Computed values

Compound; Symmetry; Method; Result
Ba2FeTiO6; I4/mmm; r²SCAN+U; volume of the conventional unit cell (40 atoms) 507.2 Å³
Ruddlesden-Popper O4SnSr2; I4/mmm, #139; rigid-ion Morse (force field); cell volume (14 atoms) 210.4 Å³
Al5N2P2Sb; I-4m2, #119; PET-OMat-S (machine-learned potential); volume of the conventional unit cell (20 atoms) 345.6 Å³
AlMgPt2Sr; I-4m2, #119; optPBE-vdW; unit cell volume (Z = 2) 211.1 Å³
CsK3Te2Cl8I4; P-4m2; r²SCAN; cell volume V (18 atoms) 638.5 Å³
HfPtSn; F-43m; PBE0; "unit cell volume (12 atoms) 254.6 Å³; volume per atom 21.22 Å³"
Cu; I4/mmm, #139; r²SCAN; "cell volume V 23.04 Å³; number of atoms in the cell 2; volume per atom 11.52 Å³"
CdHgMgSe4Zn; Pm, #6; r²SCAN; unit cell volume (8 atoms) 213.6 Å³
C2GeSnY6; Fm-3m, #225; MACE-MPA-0 (machine-learned potential); "unit-cell volume 920.1 Å³; number of formula units Z 4"
Hg3SeTe2; C2, #5; r²SCAN; unit cell volume (Z = 2) 376.2 Å³
PtSnZr; F-43m, #216; r²SCAN; "unit cell volume (12 atoms) 259.4 Å³; volume per atom 21.62 Å³"
PbS2Zn; P3m1, #156; r²SCAN; "cell volume V 104.8 Å³; number of formula units Z 1"
Er6Fe16Ge7; Fm-3m, #225; GGA-PBE; "unit-cell volume 1714 Å³; number of formula units Z 4"
AgGaSe2; P3m1; GGA-PBEsol; "volume of the conventional unit cell 99.57 Å³; number of atoms in the cell 4; volume per atom 24.89 Å³"
Be3CdO4; Pm, #6; MACE-MPA-0 (machine-learned potential); "volume of the unit cell 78.86 Å³; number of atoms in the cell 8"
HfTe2; P-3m1, #164; PBE+D3(BJ); unit cell volume (Z = 1) 86.03 Å³